Simulation summary

MS1 run on molybdenum tantalum carbide (MoTaC2) (space group P3m1) finished: cell volume (Z = 2) = 100.2 Å³
r2SCAN+rVV10 run on rubidium tin iodide (Rb6SnI10) (space group P-31c) finished: cell volume = 1404 Å³, number of formula units Z = 2
DFT-LDA run on Hf2LiIn intermetallic (space group P4/mmm) finished: cell volume = 73.78 Å³, number of formula units Z = 1
r2SCAN+U run on suzukiite (VBaSi2O7) finished: cell volume = 581.7 Å³, number of formula units Z = 4
GGA-PBE run on Ga2Ge2O7 (space group C2/c) finished: cell volume = 554.1 Å³, number of formula units Z = 4, volume per atom = 12.59 Å³
GGA-PBEsol run on lead hafnium sulfide (Pb3Hf2S7) (space group I4/mmm) finished: cell volume (24 atoms) = 579.0 Å³
r2SCAN+U run on MnRhZrO5 (space group P21/c) finished: cell volume (64 atoms) = 700.2 Å³, volume per atom = 10.94 Å³
MACE-MPA-0+D3(BJ) (machine-learned potential) run on strontium zirconium tin oxide (Sr2ZrSnO6) (space group I4/m) finished: cell volume (20 atoms) = 275.4 Å³, volume per atom = 13.77 Å³
GGA-PBEsol run on In2S2Se (space group I4_1md) finished: cell volume (Z = 4) = 609.4 Å³
GGA-PBEsol run on Ag3NO4 (space group P-43n) finished: cell volume (16 atoms) = 194.7 Å³, volume per atom = 12.17 Å³
SCAN+rVV10 run on CoCuGa2 intermetallic (space group I-4m2) finished: cell volume = 96.67 Å³, number of formula units Z = 2
DFT-LDA run on cobalt silicide (Co2Si) (space group Fm-3m) finished: cell volume (Z = 4) = 138.3 Å³
GGA-PBEsol run on zinc indium aluminum oxide (Zn3InAlO6) (space group R3m) finished: cell volume (hexagonal axes) = 379.2 Å³, number of formula units Z = 3, volume per atom = 11.49 Å³
HSEsol run on bismuth oxide (BiO2) (space group C2/c) finished: cell volume = 329.8 Å³, number of atoms in the cell = 24
HISS run on In4PN2Sb (space group Pm) finished: cell volume = 168.6 Å³, number of atoms in the cell = 8, volume per atom = 21.08 Å³
optB86b-vdW run on NbZnCu4 (space group F-43m) finished: cell volume = 317.0 Å³, number of atoms in the cell = 24, volume per atom = 13.21 Å³
GGA-PBEsol run on BaHf4O9 (space group Pmmn) finished: cell volume (Z = 2) = 415.0 Å³, volume per atom = 14.82 Å³
GGA-PBEsol run on Al4InAsP4 (space group Imm2) finished: cell volume = 435.9 Å³, number of formula units Z = 2
GGA-PBEsol run on antiperovskite SnCr3N finished: cell volume (Z = 1) = 58.43 Å³
r2SCAN meta-GGA run on strontium fluoride (SrF2) (space group P-62m) finished: cell volume (Z = 3) = 130.9 Å³
GFN1-xTB (tight binding) run on In7P5As2 (space group R3m) finished: cell volume (hexagonal axes, 42 atoms) = 1133 Å³, volume per atom = 26.96 Å³
PET-MAD-S 1.6 (machine-learned potential) run on Pt2Ga3 intermetallic (space group P-3m1) finished: cell volume = 81.97 Å³, number of atoms in the cell = 5
revM06 run on zinc-blende CdSe (space group F-43m) finished: cell volume = 231.1 Å³, number of atoms in the cell = 8
r2SCAN meta-GGA run on cesium chromium telluride (Cs2CrTe2) (space group P4_2/mcm) finished: cell volume = 442.0 Å³, number of formula units Z = 2